Computed values

When P at the S position (P_S) in AgGaSSe (No. 9) is calculated with the study of a defect (r2SCAN, against HSE06's band edges), the defect formation enthalpy at mid-gap EF under the growth conditions most favourable to the defect is 0.88 eV.

When Ni at the Cu position (Ni_Cu) in CuNaS4SiZn (No. 82) is calculated with the study of a defect (r2SCAN, against HSE06's band edges), the defect formation enthalpy at mid-gap EF under the growth conditions most favourable to the defect is 0.48 eV.

When interstitial Al (Al_i) in orthorhombic tin tungstate is calculated with the study of a defect (r2SCAN, against HSE06's band edges), the defect formation enthalpy at mid-gap EF under the growth conditions most favourable to the defect is 1.32 eV and the interstitial formation energy at mid-gap (elemental reference) is -2.76 eV.

We ran the study of a defect (r2SCAN, against HSE06's band edges) on interstitial Ag in Bi4Si3O12 (I-43d) and found that its defect formation enthalpy at mid-gap EF under the growth conditions most favourable to the defect is 1.93 eV and its interstitial formation energy at mid-gap (elemental reference) is 1.93 eV.